First-principles data

tetragonal Mo3Nb2Ta (I4/mmm) by HSE06 -> volume of the unit cell (24 atoms) 394.9 Å³